Calculated properties

At the HSE06 level, In2Al5Sb6As in R3m shows a unit cell volume (hexagonal axes) of 1258 Å³ and a number of formula units Z of 3. At the HSEsol level, Be2PdS3 in P42/mmc shows a unit cell volume (12 atoms) of 185.2 Å³ and a volume per atom of 15.43 Å³. At the PBEsol level, Ge2Si in Imma, no. 74 shows a unit cell volume of 263.1 Å³ and a number of atoms in the cell of 12. At the MACE-MPA-0 (machine-learned potential) level, K2NiF4-type Ba2RuO4 shows a unit cell volume of 222.7 Å³ and a number of formula units Z of 2. According to rVV10, CBr2OS in P21/c, no. 14 has a unit cell volume of 469.2 Å³ and a number of atoms in the cell of 20. At the r²SCAN+rVV10 level, Fr2SrCdAt6 in P21/c, no. 14 shows a unit cell volume (20 atoms) of 979.6 Å³. At the PBEsol level, LaCu2Ag2Si2 in P2/m, no. 10 shows a unit cell volume (Z = 1) of 118.4 Å³. According to r2SCAN, MgPd5Al2 in I4/mmm, no. 139 has a unit cell volume of 235.6 Å³ and a number of formula units Z of 2. At the r2SCAN level, BaSr2ZnSb2O in I4mm shows a unit cell volume of 449.4 Å³ and a number of atoms in the cell of 14. According to PBEsol, SrNd3Te4 in Pm-3m, no. 221 has a unit cell volume of 253.0 Å³ and a number of formula units Z of 1. At the PBEsol level, SnZn4Se5 in I-4m2, no. 119 shows a unit cell volume of 496.0 Å³, a number of atoms in the cell of 20 and a volume per atom of 24.80 Å³. At the PET-OMat-S (machine-learned potential) level, PtAl in P-6m2, no. 187 shows a unit cell volume of 30.48 Å³ and a number of formula units Z of 1. At the PET-OMat-S (machine-learned potential) level, Ag2NiSn in P4/nmm, no. 129 shows a unit cell volume of 136.7 Å³ and a number of atoms in the cell of 8. At the r2SCAN level, MgCd4Se2Te3 in R3m, no. 160 shows a unit cell volume (hexagonal axes) of 969.3 Å³ and a number of formula units Z of 3. According to r2SCAN, Fe2RuSi in Pmmm has a unit cell volume (4 atoms) of 48.36 Å³. According to HSE12, TiCu2Al5 in I4/mmm, no. 139 has a unit cell volume (Z = 2) of 229.5 Å³. At the SevenNet-0 (machine-learned potential) level, Mn3AsCl2Br in Pm, no. 6 shows a unit cell volume of 199.4 Å³, a number of atoms in the cell of 7 and a volume per atom of 28.49 Å³. At the PBEsol level, SrGa2P2 in P63/mmc shows a unit cell volume of 219.0 Å³, a number of atoms in the cell of 10 and a volume per atom of 21.90 Å³. At the AM05 level, SrSbAs in P3m1, no. 156 shows a unit cell volume of 87.37 Å³, a number of formula units Z of 1 and a volume per atom of 29.12 Å³. At the HSE06 level, Hf2TiSiGe in Cm, no. 8 shows a unit cell volume of 355.9 Å³ and a number of atoms in the cell of 20. According to r2SCAN, Ba2LuAuO6 in Fm-3m, no. 225 has a unit cell volume of 576.0 Å³ and a number of atoms in the cell of 40. At the r2SCAN level, C14 HfCr2 shows a unit cell volume of 179.6 Å³, a number of formula units Z of 4 and a volume per atom of 14.97 Å³. At the PBEsol level, Ca2Zn6SiGe in Amm2 shows a unit cell volume of 354.2 Å³ and a number of atoms in the cell of 20. According to PET-OMat-S (machine-learned potential), GdCuSTe in R-3m, no. 166 has a unit cell volume (hexagonal axes) of 582.1 Å³, a number of atoms in the cell of 24 and a volume per atom of 24.25 Å³.